Simulation summary

Task: estimate the PET-MAD-S 1.6 (machine-learned potential) result for MgScHf [P3m1].
Answer: unit cell volume (Z = 1) 70.09 Å³ and volume per atom 23.36 Å³

Task: estimate the r2SCAN meta-GGA result for Sr2Ce2O5 [Pbam].
Answer: cell volume V 612.4 Å³, number of atoms in the cell 36 and volume per atom 17.01 Å³

Task: estimate the PET-MAD-S 1.6 (machine-learned potential) result for Cu4Sn3SiP8 [C2].
Answer: unit cell volume 644.9 Å³ and number of atoms in the cell 32

Task: estimate the r2SCAN+rVV10 result for Cd2In3Mo2S4 [P-3m1].
Answer: unit cell volume 230.0 Å³ and number of formula units Z 1

Q: What does PET-OMAD-S (machine-learned potential) give for Ti3Nb3Al2C4 [P3m1]?
A: The cell volume V is 153.2 Å³ and the number of atoms in the cell is 12.

Q: What does PBE+D3 give for Sb2Se3 [C2/m]?
A: The volume of the conventional unit cell (Z = 4) is 558.8 Å³.

Task: estimate the DFT (PBE) result for ZrSi3Ge4 [Amm2].
Answer: unit cell volume 385.2 Å³ and number of formula units Z 2

Q: What does r2SCAN+SOC give for BaSr3Cl4I4 [I4mm]?
A: The unit cell volume is 885.7 Å³ and the number of formula units Z is 2.